compound	symmetry	theory	result
AgK5O2Te	P4/mmm	MACE-MPA-0 (machine-learned potential)	unit-cell volume (Z = 1) 278.8 Å³
WZrTe4	C2/m	r²SCAN+rVV10	unit cell volume (Z = 4) 692.9 Å³
HfZn	P4/nmm	r²SCAN+rVV10	unit cell volume (4 atoms) 71.18 Å³
La2PdGe	Amm2	r²SCAN+SOC	volume of the conventional unit cell (Z = 2) 214.2 Å³